First-principles data

CrGa2S4 (P-3m1) / rVV10+SOC (remark: another spin order may be lower) / net moment per formula unit: 3.41 μB
monoclinic N₅NbWZr (No. 12) / DFT (r2SCAN) / net moment per formula unit: 0.00 μB
orthorhombic AsBa₂NSr (No. 63) / hybrid DFT (HSE06) / net moment per formula unit: 0.00 μB
tetragonal Cl₄FIn₂Ti (No. 123) / BEEF-vdW (remark: another spin order may be lower) / net moment per formula unit: 1.00 μB
double perovskite La₂LiNbO₆ / DFT (r2SCAN) / net moment per formula unit: 0.00 μB
V8Ru3Pd (P4/mmm) / BLYP / net moment per formula unit: 0.18 μB
Ca2YCu3O6 (C2/m) / DFT (r2SCAN) / net moment per formula unit: 0.00 μB
cubic Bi₂Cu₃S₂ (No. 199) / r2SCAN+rVV10 / net moment per formula unit: 0.00 μB
cubic CaO₄Sr₃ (No. 221) / r2SCAN+rVV10 / net moment per formula unit: 0.00 μB
hexagonal CoScTe (No. 186) / DFT (r2SCAN) / net moment per formula unit: 0.00 μB
orthorhombic La₂LiSn₆ (No. 65) / DFT (r2SCAN) / net moment per formula unit: 0.00 μB
orthorhombic Ge₂In₄MgMn₆ (No. 38) / DFT (r2SCAN) / net moment per formula unit: 0.00 μB